First-principles data

At the PBEsol level, rhombohedral B2AsSb (space group R3m, #160) (+4.5% (11-20) biaxial strain) shows an energy relative to the unstrained cell of 54.23 meV/atom and a mean in-plane stress, positive in tension of 11.31 GPa.
According to DD-r2SCANH with spin-orbit coupling, tetragonal Rb4CdV5O15Cl (space group P4, #75) has a theoretical band gap of 5.0 eV.
According to phonons alone in PBEsol, at 300 K, trigonal intermetallic LuYCu2Sn2 (space group P3m1, #156) has a mean free path of electrons at 300 K of 28.5 nm.
At the HSE06 level, an O3-sodium cobalt oxide(11-20) slab (8.7 Å thick film) shows a surface ionization energy of 4.9 eV.
At the r2SCAN level, monoclinic Ba2CuNiN2 (barium copper nickel nitride) (space group P21/c, #14) shows a volume of 21 Å³/atom.
At the r2SCAN+rVV10 with independent particles and HSE06's gap, at long wavelengths level, double perovskite Cs2BiCuCl6 (gap: HSE06, wavelength: 589, thickness: 500) shows a long-wave refractive index by independent particles of 2.12 and a long-wave birefringence by independent particles of 0.000.
At the r2SCAN level, HfIr3 (space group Pm-3m) (-1.2% biaxial strain in the (001) plane) (remark: without LO-TO splitting) shows a highest zone-center phonon of 182 cm-1.
At the r2SCAN+rVV10 level, Mg2Pt3CuBi3 (space group P3m1) shows a density of 11.32 g/cm³, an energy above competing phases of 104 meV/atom, a cohesive energy of 4.13 eV/atom and a states at Fermi level of 0.36 per eV per atom.
At the r2SCAN level, cristobalite-like boron phosphate (+1% (110) biaxial strain) shows an energy relative to the unstrained cell of 0.834 meV/atom and a mean in-plane stress, positive in tension of 1.845 GPa.
At the VASP (PBEsol) level, SnS, doped with 10^19.95 cm⁻³ Tl, grown at 500 °C with anion share 0.98 shows a log10 of the holes per cm³ of 19.99, a log10 of the compensating charge per cm³ of 13.58 and a supersaturation of -0.288 eV.
At the r2SCAN level, trigonal Rb4V2O7 (rubidium vanadium oxide) (space group P-3m1, #164) shows a density of 3.63 g/cm³, an energy above competing phases of 72 meV/atom and a cohesive energy of 4.87 eV/atom.
According to our DFT code (PBEsol), InP: the InP(110) surface with 1 Cl, 1 S and 2 H added, structure 73c122 has an energy from the start of -0.04 eV.